Simulation summary

- HoPdIn (#189): DFT-r2SCAN volumetric mass density 9.99 g/cm^3, energy above the lowest-energy combination of other phases -36 meV atom⁻¹, DOS at the Fermi level 0.75 per eV per atom
- uranium (U) (#63): DFT-r2SCAN volumetric mass density 20.17 g/cm^3, energy above the lowest-energy combination of other phases 0 meV atom⁻¹, E$_{coh}$ 5.46 eV/atom, DOS at the Fermi level 1.90 per eV per atom; vs observed: density = 19.07 g/cm³ (theoretical density), cohesive energy = 536 kJ/mol, or 5.56 eV per atom (enthalpy of atomisation)
- Pb$_{2}$ZnF$_{6}$ (#225): DFT-r2SCAN net spin moment 0.00 μB/atom
- Li2TiVO4 (P-1): DFT-r2SCAN net spin moment 0.00 μB/atom
- Tl2Cu3O4 (C2/m): r2SCAN+rVV10 net spin moment 0.00 μB/atom
- CdInAlTe4 (I-4): DFT-HSE06 calculated smallest direct gap 2.15 eV
- SiGe$_{2}$ (#58): DFT-PBE lowest zone-center optical phonon frequency (negative if imaginary) 55.82 cm⁻¹
- ordered In$_{0.5}$Ga$_{1.5}$O$_{3}$ (#146), neutral indium-on-gallium antisite (site 2 of 3), 40-atom cell, from the pure elements: PBE+D3(BJ) (remark: doubtful: it includes the strain energy of another functional's geometry) defect formation energy 1.14 eV
- Th2Au (I4/mcm): linear response in PBEsol electron-phonon coupling constant λ 0.81
- Cd$_{2}$AsI, atomically thin sheet, two layers, parallel, I over a hollow: PBE+D3(BJ) interlayer binding energy of the bilayer 0.287 J/m2
- LiPb$_{2}$Sn (#225): DFT-PBEsol D(E) averaged from about 0.2 eV below to about 0.2 eV above E$_{F}$ 0.566 states/eV per atom, Fermi velocity averaged over the Fermi surface 7.957 10⁵ m/s, c$_{11}$ 33.72 GPa, c$_{12}$ 47.76 GPa, c$_{44}$ 11.34 GPa
- Rh$_{2}$Sb (#225): PBEsol, Reuss's bound at 300 K B$_{R}$ (300 K, PBEsol) 175.2 GPa